Compound	Space group	Functional	Remark	Net magnetic moment [μB per formula unit]
tetragonal NaTaCl6	P4_2/m, #84	r2SCAN+rVV10	-	0.00
monoclinic (NO2F)(ClF5)	Cm, #8	r2SCAN+rVV10	-	0.00
monoclinic HfVSe4	P2/m, #10	r2SCAN+rVV10	-	1.16
orthorhombic La2NiOsSi6	Amm2, #38	PBEsol	-	0.00
orthorhombic LaFeO3	-	r2SCAN	-	0.00
tetragonal KNaCa3Co8Ge8	I4mm, #107	r2SCAN+rVV10	the magnetic order is undecided	0.00
orthorhombic LaFeO4	Cmc2_1, #36	PBE	-	0.00
monoclinic Cu2PdO3	C2/c, #15	r2SCAN+U	-	0.00
VSi	F-43m	PBE+D2	another spin order may be lower	0.63
tetragonal FeRh2In3	P4/mmm, #123	r2SCAN+SOC	not the ground state	2.42
NiPd2Au	P4/mmm	r2SCAN	-	0.00
monoclinic Rh3Pt2Ni	C2/m, #12	LDA+SOC	-	0.45
orthorhombic Bi2MnSbO8	Cmmm, #65	r2SCAN+U	-	0.00
orthorhombic Na2Pd3Pt3GeSi3	Cmmm, #65	r2SCAN	-	0.00
tetragonal FeNi5	P4/mmm, #123	SOGGA	another spin order may be lower	5.66
rhombohedral Mn2FeSbO6	R3, #146	PBE	-	5.0
orthorhombic Tm2GeO5	Pnma, #62	r2SCAN	4f moments left out	0.00
tetragonal CaCuSbAs	P4/nmm, #129	PBEsol	-	0.00
Mn3Ge	Pm-3m	AM05	other calculations of this phase find no net moment	4.97
tetragonal FeGa2Sn	P-42_1m, #113	r2SCAN	the magnetic order is undecided	1.2
ZnAl4ON4	R3m	r2SCAN	-	0.00
orthorhombic GdNi	Cmcm, #63	vdW-DF2	in its own antiferromagnetic order	0.00